DFT results

At the PET-OMat-S (machine-learned potential) level, triclinic CdCu2GeSeS3 (P1) shows a G_VRH of 25.96 GPa, an E_Hill of 68.57 GPa, a max. Γ phonon freq. (computed cell) of 324.8 1/cm, an alloy formation enthalpy from the I-4 parent compounds Cu2CdGeSe4 and Cu2CdGeS4 of 3.598 meV/atom, a Voigt-Reuss-Hill Poisson ratio ν_VRH of 0.321 and a longitudinal sound speed in the polycrystalline material of 4.541 km/s. According to r2SCAN meta-GGA, monoclinic Hf3Sr2O8 (C2/m) has a vibrational free energy at 50 K of 60 meV/atom, a vibrational free energy at 100 K of 58 meV/atom, a vibrational free energy at 200 K of 47 meV/atom, a vibrational free energy at 298 K of 29 meV/atom, a vibrational free energy at 600 K of -66 meV/atom and a vibrational free energy at 1000 K of -247 meV/atom. According to HSE06 + SOC, conduction electrons in orthorhombic TiS3 (Cmcm) has a largest ratio of power factor to scattering time at 300 K of 6.0 ×10¹⁰ W/(m K² s), a largest ratio of power factor to scattering time at 600 K of 16 ×10¹⁰ W/(m K² s) and a largest ratio of power factor to scattering time at 900 K of 28 ×10¹⁰ W/(m K² s). At the r2SCAN+rVV10 level, substitutional Br on the S site (site 1 of 3) in trigonal Pt2HfS3Se3 (P3m1) (1/12 substitution) (remark: doubtful: the cell isn't fully relaxed) shows an energy of substitution of 0.95 eV.